Simulation summary

Formula  Symmetry  Case  Method  Remark  Result
tetragonal RhRbP  P4/nmm, tetragonal  -  r2SCAN  -  mean atomic volume 29.3 Å3/atom
orthorhombic V2NbSi6  C222, orthorhombic  -  PET-OMat-S (machine-learned potential)  -  frequency of the lowest Γ-point optical mode (negative values denote imaginary frequencies) 154.5 cm⁻¹
Mg(H2PO4)2·4H2O  P-1  holes  r2SCAN with spin–orbit coupling  The holes are so heavy that they may hop rather than move in bands, which the calculation assumes  thermopower S with 1e+18 carriers/cm³ at 600 K 776 μV/K; thermopower S with 1e+19 carriers/cm³ at 600 K 578 μV/K; thermopower S with 1e+20 carriers/cm³ at 600 K 379 μV/K; thermopower S with 1e+21 carriers/cm³ at 600 K 178 μV/K
Y9InSi3S21  R3  -  r2SCAN  -  calculated E_gap 2.42 eV
CaCuAu3Al8  C2/m  -  MACE-MPA-0 (machine-learned potential)  -  shear modulus (VRH average) 36.84 GPa; Hill-averaged Young's modulus 98.40 GPa; largest normal-mode wavenumber at the simulation cell's Brillouin-zone center 359.2 cm⁻¹; Voigt-Reuss-Hill Poisson ratio ν_VRH 0.336; polycrystalline P-wave velocity 4.698 km/s; isotropic aggregate V_S 2.337 km/s
monoclinic WTaCa2O6  P2_1/c, monoclinic  -  r2SCAN+U  -  C46 -8.7 GPa
TaPd2Pt  I-4m2  -  r2SCAN  -  shortest Pd–Pt bond length 2.78 Å; shortest Ta–Pd bond length 2.78 Å
Y3Rh2In  P4/mmm  (110) surface, 4.8 Å film  PBEsol  doubtful  density of states N(E) averaged over approximately E_F ± 0.2 eV 0.683 states/eV per atom